First-principles data

DFT-r2SCAN run on V-Al compound V2Al3 [#12] finished: volume of the unit cell (10 atoms) = 146.5 Å³
DFT-r2SCAN run on ZrTiN2 (zirconium titanium nitride) [#166] finished: volume of the unit cell (hexagonal axes) = 129.5 Å³, number of formula units Z = 3